Simulation summary

Task: estimate the r2SCAN with HSE06 band edges result for a Fe2P/β-Ga2O3(100) Schottky contact (remark: this method failed its lab check).
Answer: Schottky barrier to the conduction band 1.25 eV and Schottky barrier to the valence band 2.94 eV

Q: What does r2SCAN+rVV10 with HSE06 band edges give for monolayer arsenene on Al(111) (remark: this method failed a lab check: a barrier's change between two contacts, against spectra)?
A: The Schottky barrier to the conduction band is 0.616 eV and the Schottky barrier to the valence band is 1.489 eV.

Q: What does r2SCAN+rVV10 with HSE06 band edges give for the cubic TiN(100)/monoclinic ZrO2(110) interface (remark: this method failed a lab check: a barrier's change between two metals on one substrate)?
A: The Schottky barrier to the conduction band is 0.895 eV and the Schottky barrier to the valence band is 4.31 eV.
Measurements on TiN on ZrO2 find a Schottky barrier for electrons of 2 eV (film, in ZrO2/SrO/ZrO2 capacitor stack, approximate, internal photoemission).

Q: What does r2SCAN with HSE06 band edges give for a NiSi/InAlAs2(001) Schottky contact (remark: this method failed a lab check: a barrier's change between two contacts on one III–V crystal; this method failed a lab check: a barrier's change between two nitrides or other such compounds on Si or Ge)?
A: The Schottky barrier to the conduction band is 0.59 eV and the Schottky barrier to the valence band is 0.77 eV.